crystal, space group, case, functional, remark, result
La3Ni4Al2, C2/m, -, r2SCAN, -, spectral extent of optical hyperbolicity 0.00 eV; interband ε2 averaged over 800–2500 nm 41
BeMg₂N₂, #139, -, evGW0 from r²SCAN, -, minimum direct band gap (evGW0) 4.60 eV
eta-trimanganese dinitride, #139, at 300 K, r2SCAN, -, frequency at which the normalised accumulated lattice thermal conductivity reaches 50% 133 cm⁻¹; frequency at which the normalised accumulated lattice thermal conductivity reaches 90% 263 cm⁻¹
TaRuNiAl, F-43m, -, HISS, without LO-TO splitting, highest Γ-point phonon frequency 301 cm⁻¹
Al₄Ba, #139, -, r2SCAN, -, volume per atom 24 Å3/atom
Sb4Se3S3, P21/m, -, r²SCAN+rVV10, -, shear modulus 14 GPa; elastic modulus 36 GPa
AlYSe₃, #6, -, "MPB, on r²SCAN with the gap of HSE06", -, smallest distance between the centers of two waveguides for 1550 nm light 1714 nm
AlCu₂BSe₄, #82, -3% uniaxial strain along [001], r2SCAN, without LO-TO splitting, highest Γ-point phonon frequency 543 cm⁻¹
ordered Si₀.₅Ge₀.₅, #51, +3% biaxial strain in the (010) plane, r2SCAN, -, volume per atom 22 Å3/atom
Al₃FeSc₄, #123, -, r2SCAN, -, formation enthalpy -0.4 eV atom⁻¹
EuCmV₂O₈, #119, -, HSE06, -, computed lowest direct bandgap 3.07 eV
Sn₃Ba₇O₂, #65, -, r2SCAN, -, EFG tensor eigenvalue Vzz for O -1.81 ×10²¹ V/m²; EFG asymmetry (O) 0.53; modulus of the oxygen nuclear quadrupole coupling e²Qq/h 1.12 MHz; highest pure quadrupole resonance frequency of oxygen 0.319 MHz
lithium potassium sulphate, #159, free holes, r²SCAN+SOC, -, maximum PF/τ at 300 K 17 ×10¹⁰ W/(m K² s); maximum PF/τ at 900 K 19 ×10¹⁰ W/(m K² s)
KScGeTe3, P21/m, -, r²SCAN+rVV10, -, effective mass of holes in the [101] direction 0.75 mₑ; hole effective mass along b 0.76 mₑ; m*h (14° off [101̄]) 9.0 mₑ
amorphous SnO₂-ZnO-WO₃ (molar ratio 67:26:7), -, -, r²SCAN+rVV10, a learned potential made the glass, harmonic phonon specific heat at 500 K 0.452 J/(g K); harmonic phonon specific heat at 600 K 0.467 J/(g K)
InYSe₃, #160, -, r²SCAN+rVV10 and r²SCAN, -, largest longitudinal component of the piezoelectric stress tensor in any direction 0.80 C/m²; maximum longitudinal piezoelectric coefficient d33* 17.8 pC/N; largest shear component of the piezoelectric strain tensor 17.0 pC/N; absolute value of the hydrostatic piezoelectric charge coefficient 13.8 pC/N; highest longitudinal piezoelectric coefficient g 201 mV m/N; maximum k_t² 14.8 %
barbosalite (Fe₃P₂O₁₀H₂), -, -, r²SCAN+U, -, phonon free energy Fph(50 K) 113 meV per atom; phonon free energy Fph(100 K) 112 meV per atom; phonon free energy Fph(200 K) 105 meV per atom; phonon free energy Fph(298 K) 92 meV per atom; phonon free energy Fph(600 K) 23 meV per atom; phonon free energy Fph(1000 K) -118 meV per atom
Sc₃Sb₂Te, #164, -, vdW-DF3-opt1, -, DOS within ~0.4 eV of EF 0.454 states/eV per atom
Mn₈MoHf₃, #1, -, r2SCAN, -, formation enthalpy -0.1 eV atom⁻¹
Ni₂RuCdC, #123, +3% uniaxial strain along [100], r2SCAN, -, volume per atom 12 Å3/atom
Ti2GeN4, Fd-3m, -, r2SCAN, -, formation enthalpy -1.1 eV atom⁻¹
amorphous N₁₈.₁₈O₄₅.₄₅Si₃₆.₃₆, -, "Si-site Hf, mean over sites", HSE06, this method failed its lab check in oxides; a learned potential made the glass; HSE06 spreads holes too much in silica, acceptor ionization energy (0/−) 4.73 eV; (0/−) CTL below the CBM 0.73 eV
Sr4Pd3Sn, Pmm2, -, r2SCAN, -, "Drude plasma energy ħΩ_p 2.75 eV; Fermi-surface rms average of vF 4.11 ×10⁵ m/s; product of electrical resistivity ρ and carrier mean free path λ 29.4 ×10⁻¹⁶ Ω m²; ωp,min 1.54 eV; largest principal value of ωp 3.18 eV; best-axis ρλ 22.0 ×10⁻¹⁶ Ω m²"
PaCu₃Cs₂Cl₁₂, #166, -, r²SCAN+U+rVV10, -, spin polarization at the Fermi level -49 %